Within r2SCAN+U+rVV10 shifted to the HSE06 gap, MnGa2I6Cl2 [No. 12] is found to have a n(0) of 2.03, a high-frequency relative permittivity of 4.14, a real part of the complex refractive index at 589 nm of 2.12, a Δn (long-wavelength limit) of 0.136, a birefringence at 589 nm of 0.160 and a constringence of 16. Pm2GaSbO7 [No. 74] was studied in r2SCAN shifted to the HSE06 gap, where its n(0) equals 1.98, its high-frequency relative permittivity equals 3.93, its real part of the complex refractive index at 589 nm equals 2.02, its Δn (long-wavelength limit) equals 0.027, its birefringence at 589 nm equals 0.029 and its constringence equals 39. KLiMoO4·H2O [No. 61] was studied in r2SCAN shifted to the HSE06 gap, where its n(0) equals 1.73, its high-frequency relative permittivity equals 3.01, its real part of the complex refractive index at 589 nm equals 1.76, its Δn (long-wavelength limit) equals 0.038, its birefringence at 589 nm equals 0.039 and its constringence equals 36. Within r2SCAN+U shifted to the HSE06 gap, Cs3Li2CeBr8 [No. 164] is found to have a n(0) of 1.62, a high-frequency relative permittivity of 2.62, a real part of the complex refractive index at 589 nm of 1.64, a Δn (long-wavelength limit) of 0.018, a birefringence at 589 nm of 0.019 and a constringence of 44. Within r2SCAN+rVV10 shifted to the HSE06 gap, Cs2Np2SnSe6 [No. 12] is found to have a n(0) of 2.54, a high-frequency relative permittivity of 6.47, a real part of the complex refractive index at 589 nm of 2.55, a Δn (long-wavelength limit) of 0.404, a birefringence at 589 nm of 0.223 and a threshold energy for direct absorption of 1 per micrometer of 1.46 eV. Li2CoSn3O8 [No. 166] was studied in r2SCAN+U shifted to the HSE06 gap, where its n(0) equals 1.86, its high-frequency relative permittivity equals 3.46, its real part of the complex refractive index at 589 nm equals 1.90, its Δn (long-wavelength limit) equals 0.022, its birefringence at 589 nm equals 0.020 and its constringence equals 34. Within r2SCAN shifted to the HSE06 gap, NaGdHgF6 [No. 143] is found to have a n(0) of 1.63, a high-frequency relative permittivity of 2.65, a real part of the complex refractive index at 589 nm of 1.64, a Δn (long-wavelength limit) of 0.013, a birefringence at 589 nm of 0.014 and a constringence of 59. NaP15 [P-1] was studied in r2SCAN+rVV10 shifted to the HSE06 gap, where its n(0) equals 2.94, its high-frequency relative permittivity equals 8.63, its real part of the complex refractive index at 589 nm equals 3.31, its Δn (long-wavelength limit) equals 0.341, its birefringence at 589 nm equals 0.512 and its threshold energy for direct absorption of 1 per micrometer equals 2.32 eV. Rb2MgZn2S4 [C2/m] was studied in r2SCAN shifted to the HSE06 gap, where its n(0) equals 2.08, its high-frequency relative permittivity equals 4.35, its real part of the complex refractive index at 589 nm equals 2.16, its Δn (long-wavelength limit) equals 0.069, its birefringence at 589 nm equals 0.080 and its constringence equals 21. K2PmTbSe4 [No. 10] was studied in r2SCAN+rVV10 shifted to the HSE06 gap, where its n(0) equals 2.30, its high-frequency relative permittivity equals 5.27, its real part of the complex refractive index at 589 nm equals 2.45, its Δn (long-wavelength limit) equals 0.135, its birefringence at 589 nm equals 0.189 and its threshold energy for direct absorption of 1 per micrometer equals 3.30 eV. Within r2SCAN shifted to the HSE06 gap, CuMgF6 [No. 149] is found to have a n(0) of 2.03, a high-frequency relative permittivity of 4.13, a real part of the complex refractive index at 589 nm of 2.25, a Δn (long-wavelength limit) of 0.158, a birefringence at 589 nm of 0.386 and a threshold energy for direct absorption of 1 per micrometer of 1.82 eV. Sr2InF7 [P21/c] was studied in r2SCAN shifted to the HSE06 gap, where its n(0) equals 1.51, its high-frequency relative permittivity equals 2.27, its real part of the complex refractive index at 589 nm equals 1.51, its Δn (long-wavelength limit) equals 0.006, its birefringence at 589 nm equals 0.007 and its constringence equals 95. Within r2SCAN+rVV10 shifted to the HSE06 gap, C12H14AgN7O3 [No. 15] is found to have a n(0) of 1.82, a high-frequency relative permittivity of 3.33, a real part of the complex refractive index at 589 nm of 1.89, a Δn (long-wavelength limit) of 0.342, a birefringence at 589 nm of 0.401 and a constringence of 16. Within r2SCAN shifted to the HSE06 gap, Rb3LiPtO4 [No. 15] is found to have a n(0) of 2.03, a high-frequency relative permittivity of 4.14, a real part of the complex refractive index at 589 nm of 2.13, a Δn (long-wavelength limit) of 0.303, a birefringence at 589 nm of 0.550 and a threshold energy for direct absorption of 1 per micrometer of 1.53 eV. Within r2SCAN+rVV10 shifted to the HSE06 gap, C22H13ClN2 [No. 2] is found to have a n(0) of 2.02, a high-frequency relative permittivity of 4.06, a real part of the complex refractive index at 589 nm of 2.20, a Δn (long-wavelength limit) of 0.840, a birefringence at 589 nm of 1.169 and a threshold energy for direct absorption of 1 per micrometer of 2.83 eV. Within r2SCAN shifted to the HSE06 gap, SrLa2O4 [No. 63] is found to have a n(0) of 1.95, a high-frequency relative permittivity of 3.80, a real part of the complex refractive index at 589 nm of 1.99, a Δn (long-wavelength limit) of 0.053, a birefringence at 589 nm of 0.058 and a constringence of 36.